CO2TeF6(11-1) [#10] / r2SCAN+rVV10 / surface energy 0.13 J/m²
ScAg3Hg2 [C2/m], (100) surface / DFT (r2SCAN) / surface energy 0.86 J/m²
Al2RhRu2Nb(110) [#99], 4.3 Å film / MACE-MPA-0 (machine-learned potential) / surface energy 1.99 J/m²
Sr2YNbO6 (strontium yttrium niobate) [#14], (010) surface, O-terminated, with O and SrO beneath / DFT (r2SCAN) / surface energy 1.21 J/m²
CuHg2Cd8MoTe8Se4 [Cm], (010) surface / r2SCAN+rVV10 / surface energy 0.31 J/m²
Sr2CuO2Cl [R-3m], (10-17) surface / r2SCAN+rVV10 / surface energy 0.73 J/m²
Ga4As3P [P-43m], (311) surface / r2SCAN+rVV10 / surface energy 1.09 J/m²
ScMgBaF7(12-1) [#14] / r2SCAN+U / surface energy 0.55 J/m²